Calculated properties

Within r²SCAN, V6FeIr (Pm-3) is found to have a shear modulus of 114 GPa, a Young's modulus of 291 GPa, a Poisson ratio of 0.28, a density of 8.82 g/cm³, a hydrostatic bulk modulus of 219 GPa and a universal anisotropy index of 0.34.
Y3IrAl3Sn2 intermetallic (P-62m, #189) was studied in r²SCAN, where its shear modulus equals 62.1 GPa, its Young's modulus equals 151 GPa, its Poisson ratio equals 0.21, its density equals 6.57 g/cm³, its hydrostatic bulk modulus equals 87.1 GPa and its universal anisotropy index equals 0.41.
TiRhPt4 intermetallic (C2/m, #12) was studied in r²SCAN, where its shear modulus equals 103 GPa, its Young's modulus equals 274 GPa, its Poisson ratio equals 0.32, its density equals 17.3 g/cm³, its hydrostatic bulk modulus equals 260 GPa and its universal anisotropy index equals 0.46.
Within r²SCAN, BaZr4N6 (P21/m) is found to have a shear modulus of 51 GPa and a Young's modulus of 136 GPa.
iridium platinum phosphide (Ir3PtP2) (I41md, #109) was studied in r²SCAN, where its shear modulus equals 100 GPa and its Young's modulus equals 269 GPa.
ScIn(BO3)2 (R-3) was studied in r²SCAN, where its shear modulus equals 82.4 GPa, its Young's modulus equals 214 GPa, its Poisson ratio equals 0.30, its density equals 4.49 g/cm³, its hydrostatic bulk modulus equals 168 GPa and its universal anisotropy index equals 0.67.
MgRhSn2 intermetallic (Cmcm, #63) was studied in r²SCAN, where its shear modulus equals 40.4 GPa, its Young's modulus equals 106 GPa, its Poisson ratio equals 0.31, its density equals 7.44 g/cm³, its hydrostatic bulk modulus equals 94.0 GPa and its universal anisotropy index equals 0.69.
Within r²SCAN+rVV10, Li2HgTl intermetallic (P4/mmm, #123) is found to have a shear modulus of 19 GPa and a Young's modulus of 50 GPa.
Within r²SCAN, Ca2Ni2Ga (C2/c) is found to have a shear modulus of 30.8 GPa, a Young's modulus of 79.9 GPa, a Poisson ratio of 0.30, a density of 4.66 g/cm³, a hydrostatic bulk modulus of 65.2 GPa and a universal anisotropy index of 0.24.
lanthanum cobalt aluminum oxide (La3CoAl2O9) (P-3m1, #164) was studied in r²SCAN+U, where its shear modulus equals 141 GPa, its Young's modulus equals 347 GPa, its Poisson ratio equals 0.23, its density equals 6.87 g/cm³, its hydrostatic bulk modulus equals 214 GPa and its universal anisotropy index equals 0.04.
lanthanum rhodium platinum germanide (La3Rh2Pt2Ge4) (Immm, #71) was studied in r²SCAN, where its shear modulus equals 46.4 GPa, its Young's modulus equals 123 GPa, its Poisson ratio equals 0.33, its density equals 9.44 g/cm³, its hydrostatic bulk modulus equals 117 GPa and its universal anisotropy index equals 0.16.
Within r²SCAN, CaPt7Sb2P2 (I4/mmm, #139) is found to have a shear modulus of 50.3 GPa, a Young's modulus of 135 GPa, a Poisson ratio of 0.34, a density of 12.5 g/cm³, a hydrostatic bulk modulus of 143 GPa and a universal anisotropy index of 1.1.